tungsten(110)/strontium fluoride (110) (fluorite type) / r2SCAN+rVV10 / metal–substrate distance: 2.20 Å
silver(001)/tantalum pentoxide (100) (B-type pentoxide type) / r2SCAN+rVV10 / metal–substrate distance: 2.26 Å
scandium(0001)/lithium fluoride (001) (rock salt type) / r2SCAN+rVV10 / metal–substrate distance: 2.52 Å
rhodium(111)/strontium molybdate (112) (scheelite type) / r2SCAN+rVV10 / metal–substrate distance: 1.58 Å
W(110) on Ga2O3(100) (β-gallia structure) / r2SCAN+rVV10 / metal–substrate distance: 1.85 Å
CuZn(110)/titanium dioxide (110) (brookite structure) / r2SCAN+rVV10 / metal–substrate distance: 2.08 Å
titanium aluminide (101)/aluminum fluoride (11−20) (rhombohedral trifluoride type) / r2SCAN+rVV10 / metal–substrate distance: 1.65 Å
tantalum(110)/zinc gallate (001) (spinel type) / r2SCAN+rVV10 / metal–substrate distance: 1.24 Å
ruthenium aluminide (110)/YLF(112) (scheelite type) / r2SCAN+rVV10 / metal–substrate distance: 2.05 Å
CuAu(101)/strontium hafnate (001) (orthorhombic perovskite type) / r2SCAN+rVV10 / metal–substrate distance: 1.98 Å